Computed values

When TaTi3Si8 in Pmm2 is calculated with RPBE, the volume of the unit cell is 177.2 Å³ and the number of atoms in the cell is 12.
When Cu$_{10}$LaZr in Pmmm, orthorhombic is calculated with r²SCAN, the volume of the unit cell (Z = 1) is 174.7 Å³ and the volume per atom is 14.56 Å³.